Calculated properties

Task: estimate the r²SCAN result for CV2 [#164].
Answer: volume of the conventional unit cell (3 atoms) 32.27 Å³ and volume per atom 10.76 Å³

Q: What does r²SCAN give for GaSi3C3N [#6]?
A: The conventional cell volume (8 atoms) is 84.16 Å³ and the volume per atom is 10.52 Å³.

Task: estimate the GGA-PBEsol result for RuNi2Zn3 [#123].
Answer: unit-cell volume 72.28 Å³ and number of formula units Z 1

Q: What does AM05 give for TaNb2Pt3Al6 [Cmmm]?
A: The conventional cell volume (Z = 2) is 367.4 Å³.

Q: What does mBEEF give for ordered In0.8Ga0.2As0.8P0.2 [#160]?
A: The volume of the conventional unit cell (hexagonal axes, 30 atoms) is 806.7 Å³.

Task: estimate the HSE result for Rb2LaReN4 [#82].
Answer: unit-cell volume (16 atoms) 349.4 Å³

Q: What does MACE-MPA-0 (machine-learned potential) give for TiCoAl2 [#225]?
A: The unit-cell volume is 219.7 Å³ and the number of atoms in the cell is 16.

Task: estimate the BLYP result for CrTiSi2C4 [P3m1].
Answer: volume of the unit cell (Z = 1) 93.81 Å³ and volume per atom 11.73 Å³

Q: What does WC give for NiCu2Al [#216]?
A: The cell volume is 185.7 Å³ and the number of formula units Z is 4.

Task: estimate the r²SCAN result for Ba3O [#67].
Answer: cell volume V (16 atoms) 888.8 Å³

Q: What does MACE-MPA-0 (machine-learned potential) give for Fe5Co3Pt2 [#123]?
A: The volume of the conventional unit cell is 126.5 Å³ and the number of atoms in the cell is 10.

Q: What does r²SCAN give for niobium(V) oxide [#92]?
A: The conventional cell volume is 391.2 Å³, the number of atoms in the cell is 28 and the volume per atom is 13.97 Å³.

Q: What does SevenNet-l3i5 (machine-learned potential) give for antiperovskite Gd3AlC?
A: The volume of the conventional unit cell (Z = 1) is 120.3 Å³.

Task: estimate the r²SCAN+U result for macedonite (PTO).
Answer: unit cell volume 66.20 Å³ and number of formula units Z 1

Q: What does vdW-DF-C09 give for ordered KLiMg0.5Zn0.5Te2 [#8]?
A: The volume of the unit cell is 598.2 Å³ and the number of atoms in the cell is 20.

Task: estimate the MACE-MPA-0 (machine-learned potential) result for Pb3HfZr2S9 [#156].
Answer: cell volume 392.0 Å³, number of formula units Z 1 and volume per atom 26.14 Å³